Computed values

Within DFT-r2SCAN, Mg4CdS5 (P3m1, trigonal) is found to have a net magnetic moment of 0.00 μB per formula unit.
Within r2SCAN+U, Co2P3O10 (P2_1, monoclinic) is found to have a magnetic moment per formula unit of 0.00 μB.
YMn4S8 (R-3m, rhombohedral) was studied in DFT-r2SCAN, where its net moment equals 5.05 μB/formula unit.
Co7Pd3 (P3m1, trigonal) was studied in DFT-PBE (remark: another spin order may be lower), where its net magnetic moment per f.u. equals 13.11 Bohr magnetons.
Within BLYP, LaMnSi2 (Cmcm, orthorhombic) (remark: other calculations of this phase find no net moment) is found to have a magnetic moment of 1.79 μB/formula unit.
europium hydroxide (P2_1/m, monoclinic) was studied in r2SCAN+rVV10, where its magnetic moment equals 0.00 μB per formula unit.
Mg(IO3)2 (P21) was studied in DFT-HSE06, where its magnetic moment per formula unit equals 0.00 μB.
Within DFT-r2SCAN, Th2N2Te (P-3m1, trigonal) is found to have a total spin moment of 0.00 μB per formula unit.
Sr16AlRh7Ta8O48 (I4/m, tetragonal) was studied in r2SCANh, where its total magnetic moment equals 0.00 μB/formula unit.
Within DFT-PBEsol, VCo5 (Cmmm, orthorhombic) (remark: doubtful) is found to have a total magnetic moment of 4.76 μB per formula unit.
Within r2SCAN+U, MgVO3 (I4_1/amd, tetragonal) (remark: the magnetic order is undecided) is found to have a net magnetic moment of 1.0 μB per formula unit.
CrF2 (P21/c) was studied in MS2 (remark: in its own antiferromagnetic order), where its net moment per formula unit equals 0.00 μB.